When the (021) surface of Ni3Se4O10Cl2 (C2/m) (ending in O (out of SeO) over Se (out of SeO) and NiO2Cl, from the bulk band edges) is calculated with r²SCAN+U, the surface electron affinity is 3.23 eV.

We ran HSE06 on a M'-TaLuO4(010) slab (terminated by 2 O, with Lu beneath, from the bulk band edges) and found that its surface electron affinity is 3.07 eV.

We ran r2SCAN on a GaNa3F6(010) slab (P2_1/c) (F-terminated, with F beneath, from the bulk band edges) and found that its surface electron affinity is 2.27 eV.

When the (110) surface of KH2PO2 (C2/c) (ending in H over HPO, from the bulk band edges) is calculated with r2SCAN, the surface electron affinity is 0.74 eV.

When the (100) surface of Hf3Sn2S8 (C2/m) (ending in Sn over 4 S, from the bulk band edges) is calculated with HSE06, the surface electron affinity is 3.57 eV.

When the (010) surface of CdZnSe2 (Pmn21) (ending in CdSe over CdSe, from the bulk band edges) is calculated with HSE06, the surface electron affinity is 4.28 eV.

When the (100) surface of BaVO2(SeO3)F (Pbca) (ending in O (out of BaO) over Se, O, 2 O, Ba (out of BaO), F, V, O, O, V, F and BaO, from the bulk band edges) is calculated with HSE06, the surface electron affinity is 3.35 eV.

When the (100) surface of TiFeRhAl (F-43m) (ending in half a plane of FeRh over TiAl, from the bulk band edges) is calculated with r2SCAN, the surface electron affinity is 3.26 eV.

We ran PBEsol on the (11-20) surface of RaCd2As2 (P-3m1) (6.8 Å film) and found that its surface electron affinity is 3.57 eV.

We ran r²SCAN+rVV10 on the (111) surface of PbPo (Fm-3m) (ending in half a plane of Po over Pb, from the bulk band edges) and found that its surface electron affinity is 4.39 eV.

When the (11-2) surface of (H3O)2ZrF6 (C2/c) (ending in F over F, H and F, from the bulk band edges) is calculated with r²SCAN+rVV10, the surface electron affinity is 2.59 eV.

When the (11-20) surface of InGaP2 (P3m1) (4.0 Å film) is calculated with r2SCAN, the surface electron affinity is 3.71 eV.

When an InCd2CuSe4(010) slab (Cm) (10.5-Å-thick slab) is calculated with r2SCAN, the surface electron affinity is 4.30 eV.

When a beta-LaS2(100) slab (S-terminated, with LaS beneath, from the bulk band edges) is calculated with HSE06, the surface electron affinity is 4.35 eV.

We ran HSE06 on a beta-SnF2(001) slab (P2_12_12_1) (F-terminated, with Sn beneath, from the bulk band edges) and found that its surface electron affinity is 2.04 eV.

When an In4CuAg3Te8(101) slab (P-4) (AgCu-terminated, with 2 Te and Ag beneath, from the bulk band edges) is calculated with HSE06, the surface electron affinity is 4.38 eV.